Simulation summary

A rhenium substitutional on molybdenum (site 1 of 2) in Mo2Ir3Co3 [No. 187] (on 1 of 6 sublattice sites) was studied in LDA, where its density of states within about 0.4 eV of the Fermi level equals 0.929 states/eV per atom, its spin polarisation near the Fermi level equals 1.98 %, its net spin moment of the cell equals 3.637 μB and its largest spin moment on one atom equals 0.457 μB. Within r2SCAN and r2SCAN+rVV10, ZnBeTe2 [No. 8] is found to have a highest polar longitudinal frequency of 476 cm-1.